Computed values

When Ge25Si25Te50 glass is calculated with r2SCAN+rVV10 (remark: a learned potential made the glass), the harmonic vibrational heat capacity per unit mass at 100 K is 0.186 J g⁻¹ K⁻¹, the harmonic vibrational heat capacity per unit mass at 150 K is 0.222 J g⁻¹ K⁻¹, the harmonic vibrational heat capacity per unit mass at 200 K is 0.242 J g⁻¹ K⁻¹, the harmonic vibrational heat capacity per unit mass at 250 K is 0.253 J g⁻¹ K⁻¹, the harmonic vibrational heat capacity per unit mass at 300 K is 0.261 J g⁻¹ K⁻¹ and the harmonic vibrational heat capacity per unit mass at 400 K is 0.269 J g⁻¹ K⁻¹.

When amorphous Hf92Si8 oxynitride with 16% N is calculated with r2SCAN+rVV10 (remark: a learned potential made the glass), the harmonic vibrational heat capacity per unit mass at 100 K is 0.115 J g⁻¹ K⁻¹, the harmonic vibrational heat capacity per unit mass at 150 K is 0.169 J g⁻¹ K⁻¹, the harmonic vibrational heat capacity per unit mass at 200 K is 0.212 J g⁻¹ K⁻¹, the harmonic vibrational heat capacity per unit mass at 250 K is 0.245 J g⁻¹ K⁻¹, the harmonic vibrational heat capacity per unit mass at 300 K is 0.270 J g⁻¹ K⁻¹ and the harmonic vibrational heat capacity per unit mass at 400 K is 0.302 J g⁻¹ K⁻¹.

When Hf0.59La0.41O1.113N0.455 glass is calculated with r2SCAN+rVV10 (remark: a learned potential made the glass), the harmonic vibrational heat capacity per unit mass at 100 K is 0.131 J g⁻¹ K⁻¹, the harmonic vibrational heat capacity per unit mass at 150 K is 0.185 J g⁻¹ K⁻¹, the harmonic vibrational heat capacity per unit mass at 200 K is 0.225 J g⁻¹ K⁻¹, the harmonic vibrational heat capacity per unit mass at 250 K is 0.253 J g⁻¹ K⁻¹, the harmonic vibrational heat capacity per unit mass at 300 K is 0.274 J g⁻¹ K⁻¹ and the harmonic vibrational heat capacity per unit mass at 400 K is 0.299 J g⁻¹ K⁻¹.

When 30.5Bi2O3-25.8Ta2O5-43.8HfO2 glass (mol%) is calculated with r2SCAN+rVV10 (remark: a learned potential made the glass), the harmonic vibrational heat capacity per unit mass at 500 K is 0.300 J g⁻¹ K⁻¹ and the harmonic vibrational heat capacity per unit mass at 600 K is 0.309 J g⁻¹ K⁻¹.

We ran r2SCAN+rVV10 on Ge47Se53 glass (remark: a learned potential made the glass) and found that its harmonic vibrational heat capacity per unit mass at 500 K is 0.322 J g⁻¹ K⁻¹ and its harmonic vibrational heat capacity per unit mass at 600 K is 0.324 J g⁻¹ K⁻¹.

We ran r2SCAN+rVV10 on Sb17Se73S10 glass (remark: a learned potential made the glass) and found that its harmonic vibrational heat capacity per unit mass at 100 K is 0.222 J g⁻¹ K⁻¹, its harmonic vibrational heat capacity per unit mass at 150 K is 0.259 J g⁻¹ K⁻¹, its harmonic vibrational heat capacity per unit mass at 200 K is 0.277 J g⁻¹ K⁻¹, its harmonic vibrational heat capacity per unit mass at 250 K is 0.286 J g⁻¹ K⁻¹, its harmonic vibrational heat capacity per unit mass at 300 K is 0.292 J g⁻¹ K⁻¹ and its harmonic vibrational heat capacity per unit mass at 400 K is 0.298 J g⁻¹ K⁻¹.

When As14Te86 glass is calculated with r2SCAN+rVV10 (remark: a learned potential made the glass), the harmonic vibrational heat capacity per unit mass at 500 K is 0.206 J g⁻¹ K⁻¹ and the harmonic vibrational heat capacity per unit mass at 600 K is 0.206 J g⁻¹ K⁻¹.

When non-crystalline Fe50Co31B13C6 is calculated with DFT (r2SCAN) (remark: a learned potential made the glass), the harmonic vibrational heat capacity per unit mass at 100 K is 0.232 J g⁻¹ K⁻¹, the harmonic vibrational heat capacity per unit mass at 150 K is 0.329 J g⁻¹ K⁻¹, the harmonic vibrational heat capacity per unit mass at 200 K is 0.387 J g⁻¹ K⁻¹, the harmonic vibrational heat capacity per unit mass at 250 K is 0.423 J g⁻¹ K⁻¹, the harmonic vibrational heat capacity per unit mass at 300 K is 0.447 J g⁻¹ K⁻¹ and the harmonic vibrational heat capacity per unit mass at 400 K is 0.474 J g⁻¹ K⁻¹.

We ran r2SCAN+rVV10 on Al0.9Mg0.1O0.58N0.58 glass (remark: a learned potential made the glass) and found that its harmonic vibrational heat capacity per unit mass at 100 K is 0.209 J g⁻¹ K⁻¹, its harmonic vibrational heat capacity per unit mass at 150 K is 0.385 J g⁻¹ K⁻¹, its harmonic vibrational heat capacity per unit mass at 200 K is 0.544 J g⁻¹ K⁻¹, its harmonic vibrational heat capacity per unit mass at 250 K is 0.676 J g⁻¹ K⁻¹, its harmonic vibrational heat capacity per unit mass at 300 K is 0.781 J g⁻¹ K⁻¹ and its harmonic vibrational heat capacity per unit mass at 400 K is 0.926 J g⁻¹ K⁻¹.

We ran r2SCAN+rVV10 on 54SnO2-25.5Ga2O3-20.4In2O3 glass (mol%) (remark: a learned potential made the glass) and found that its harmonic vibrational heat capacity per unit mass at 500 K is 0.470 J g⁻¹ K⁻¹ and its harmonic vibrational heat capacity per unit mass at 600 K is 0.485 J g⁻¹ K⁻¹.

When As15S85 glass is calculated with r2SCAN+rVV10 (remark: a learned potential made the glass), the harmonic vibrational heat capacity per unit mass at 500 K is 0.618 J g⁻¹ K⁻¹ and the harmonic vibrational heat capacity per unit mass at 600 K is 0.627 J g⁻¹ K⁻¹.

We ran DFT (r2SCAN) on non-crystalline W62B38 (remark: a learned potential made the glass) and found that its harmonic vibrational heat capacity per unit mass at 100 K is 0.0972 J g⁻¹ K⁻¹, its harmonic vibrational heat capacity per unit mass at 150 K is 0.126 J g⁻¹ K⁻¹, its harmonic vibrational heat capacity per unit mass at 200 K is 0.146 J g⁻¹ K⁻¹, its harmonic vibrational heat capacity per unit mass at 250 K is 0.161 J g⁻¹ K⁻¹, its harmonic vibrational heat capacity per unit mass at 300 K is 0.172 J g⁻¹ K⁻¹ and its harmonic vibrational heat capacity per unit mass at 400 K is 0.186 J g⁻¹ K⁻¹.

We ran r2SCAN+rVV10 on 41.5Ta2O5-46.2SiO2-6.2Al2O3-6.2La2O3 glass (mol%) (remark: a learned potential made the glass) and found that its harmonic vibrational heat capacity per unit mass at 100 K is 0.152 J g⁻¹ K⁻¹, its harmonic vibrational heat capacity per unit mass at 150 K is 0.223 J g⁻¹ K⁻¹, its harmonic vibrational heat capacity per unit mass at 200 K is 0.280 J g⁻¹ K⁻¹, its harmonic vibrational heat capacity per unit mass at 250 K is 0.324 J g⁻¹ K⁻¹, its harmonic vibrational heat capacity per unit mass at 300 K is 0.359 J g⁻¹ K⁻¹ and its harmonic vibrational heat capacity per unit mass at 400 K is 0.408 J g⁻¹ K⁻¹.

We ran DFT (r2SCAN) on non-crystalline Ni48Co29B12Fe11 (remark: a learned potential made the glass) and found that its harmonic vibrational heat capacity per unit mass at 100 K is 0.233 J g⁻¹ K⁻¹, its harmonic vibrational heat capacity per unit mass at 150 K is 0.322 J g⁻¹ K⁻¹, its harmonic vibrational heat capacity per unit mass at 200 K is 0.372 J g⁻¹ K⁻¹, its harmonic vibrational heat capacity per unit mass at 250 K is 0.402 J g⁻¹ K⁻¹, its harmonic vibrational heat capacity per unit mass at 300 K is 0.421 J g⁻¹ K⁻¹ and its harmonic vibrational heat capacity per unit mass at 400 K is 0.442 J g⁻¹ K⁻¹.

We ran r2SCAN+rVV10 on Sb60Te40 glass (remark: a learned potential made the glass) and found that its harmonic vibrational heat capacity per unit mass at 100 K is 0.169 J g⁻¹ K⁻¹, its harmonic vibrational heat capacity per unit mass at 150 K is 0.186 J g⁻¹ K⁻¹, its harmonic vibrational heat capacity per unit mass at 200 K is 0.192 J g⁻¹ K⁻¹, its harmonic vibrational heat capacity per unit mass at 250 K is 0.195 J g⁻¹ K⁻¹, its harmonic vibrational heat capacity per unit mass at 300 K is 0.197 J g⁻¹ K⁻¹ and its harmonic vibrational heat capacity per unit mass at 400 K is 0.199 J g⁻¹ K⁻¹.

When amorphous Nb66Ta13Zn8Te13 oxide is calculated with r2SCAN+rVV10 (remark: a learned potential made the glass), the harmonic vibrational heat capacity per unit mass at 500 K is 0.508 J g⁻¹ K⁻¹ and the harmonic vibrational heat capacity per unit mass at 600 K is 0.526 J g⁻¹ K⁻¹.